Simulation summary

Compound & Space group & Functional & Result \\
\hline
monoclinic Ni$_{2}$Pt$_{8}$Zn & C2/m & DFT-r2SCAN & E_above_hull 30 meV atom⁻¹; crystal binding energy relative to isolated atoms 5.29 eV/atom; density of states at the Fermi energy 0.83 per eV per atom; γ$_{bare}$ 21.6 mJ/(mol K²); crystal density 18.25 g/cm3; formation energy per atom including spin-orbit coupling -0.161 eV/atom \\
hexagonal Gd$_{7}$Pd$_{3}$ & P6$_{3}$mc & DFT-r2SCAN & E_above_hull 0.0 meV atom⁻¹; crystal binding energy relative to isolated atoms 4.58 eV/atom; density of states at the Fermi energy 0.64 per eV per atom; γ$_{bare}$ 15.2 mJ/(mol K²); crystal density 8.52 g/cm3 \\
Sr3Ca2LaTe6 & C2/m & r2SCAN+rVV10 & E_above_hull 28 meV atom⁻¹; crystal binding energy relative to isolated atoms 4.40 eV/atom; density of states at the Fermi energy 0.23 per eV per atom; γ$_{bare}$ 6.6 mJ/(mol K²); crystal density 4.99 g/cm3; formation energy per atom including spin-orbit coupling -1.933 eV/atom \\
monoclinic Ba$_{2}$InGe$_{3}$ & Cm & DFT-r2SCAN & E_above_hull 51 meV atom⁻¹; crystal binding energy relative to isolated atoms 3.60 eV/atom; density of states at the Fermi energy 0.43 per eV per atom; γ$_{bare}$ 6.00 mJ/(mol K²); crystal density 5.63 g/cm3 \\
orthorhombic Ni$_{8}$Ga$_{2}$B & Immm & DFT-r2SCAN & E_above_hull 103 meV atom⁻¹; crystal binding energy relative to isolated atoms 4.65 eV/atom; density of states at the Fermi energy 0.59 per eV per atom; γ$_{bare}$ 15.3 mJ/(mol K²); crystal density 8.75 g/cm3 \\
cubic Mg$_{2}$RhAu & Fm$\bar{3}$m & DFT-r2SCAN & E_above_hull 32 meV atom⁻¹; crystal binding energy relative to isolated atoms 3.63 eV/atom; density of states at the Fermi energy 0.53 per eV per atom; γ$_{bare}$ 5.00 mJ/(mol K²); crystal density 9.15 g/cm3; formation energy per atom including spin-orbit coupling -0.567 eV/atom \\
monoclinic YPu$_{5}$P$_{6}$ & C2/m & DFT-r2SCAN & E_above_hull 0.0 meV atom⁻¹; crystal binding energy relative to isolated atoms 4.96 eV/atom; density of states at the Fermi energy 0.88 per eV per atom; γ$_{bare}$ 24.8 mJ/(mol K²); crystal density 8.84 g/cm3; formation energy per atom including spin-orbit coupling -1.591 eV/atom \\
tetragonal SrGa$_{6}$ & P4/mmm & DFT-r2SCAN & E_above_hull 43 meV atom⁻¹; crystal binding energy relative to isolated atoms 2.99 eV/atom; density of states at the Fermi energy 0.30 per eV per atom; γ$_{bare}$ 4.90 mJ/(mol K²); crystal density 5.75 g/cm3 \\
tetragonal BaCa$_{2}$LaIr & P4/mmm & DFT-r2SCAN & E_above_hull 34 meV atom⁻¹; crystal binding energy relative to isolated atoms 3.77 eV/atom; density of states at the Fermi energy 0.81 per eV per atom; γ$_{bare}$ 9.50 mJ/(mol K²); crystal density 4.84 g/cm3; formation energy per atom including spin-orbit coupling -0.299 eV/atom \\
tetragonal ScMnGa$_{5}$ & P4/mmm & DFT-r2SCAN & E_above_hull 14 meV atom⁻¹; crystal binding energy relative to isolated atoms 3.42 eV/atom; density of states at the Fermi energy 0.35 per eV per atom; γ$_{bare}$ 5.81 mJ/(mol K²); crystal density 6.34 g/cm3 \\
V2Pd8Si & Immm & DFT-r2SCAN & E_above_hull 59 meV atom⁻¹; crystal binding energy relative to isolated atoms 4.60 eV/atom; density of states at the Fermi energy 0.65 per eV per atom; γ$_{bare}$ 16.9 mJ/(mol K²); crystal density 10.01 g/cm3 \\
Mn2Co2Ir2GaSi & P-4m2 & DFT-r2SCAN & E_above_hull 1 meV atom⁻¹; crystal binding energy relative to isolated atoms 5.20 eV/atom; density of states at the Fermi energy 0.32 per eV per atom; γ$_{bare}$ 6.08 mJ/(mol K²); crystal density 11.71 g/cm3; formation energy per atom including spin-orbit coupling -0.488 eV/atom \\
monoclinic CuCr$_{2}$O$_{5}$ & C2/c & r2SCAN+U & E_above_hull 123 meV atom⁻¹; density of states at the Fermi energy 0.09 per eV per atom; γ$_{bare}$ 1.68 mJ/(mol K²); crystal density 5.19 g/cm3 \\
tetragonal Mn$_{2}$CoPd$_{9}$ & P4/mmm & DFT-r2SCAN & E_above_hull 18 meV atom⁻¹; crystal binding energy relative to isolated atoms 4.25 eV/atom; density of states at the Fermi energy 0.79 per eV per atom; γ$_{bare}$ 22.4 mJ/(mol K²); crystal density 10.65 g/cm3 \\
tetragonal Ba$_{5}$Au$_{3}$ & I4/mcm & DFT-r2SCAN & E_above_hull 34 meV atom⁻¹; crystal binding energy relative to isolated atoms 3.14 eV/atom; density of states at the Fermi energy 0.66 per eV per atom; γ$_{bare}$ 12.40 mJ/(mol K²); crystal density 6.92 g/cm3; formation energy per atom including spin-orbit coupling -0.590 eV/atom \\
hexagonal Hf$_{3}$Ti$_{2}$In$_{3}$ & P6$_{3}$/mcm & DFT-r2SCAN & E_above_hull 0.0 meV atom⁻¹; crystal binding energy relative to isolated atoms 4.70 eV/atom; density of states at the Fermi energy 0.64 per eV per atom; γ$_{bare}$ 12.00 mJ/(mol K²); crystal density 9.75 g/cm3; formation energy per atom including spin-orbit coupling -0.245 eV/atom \\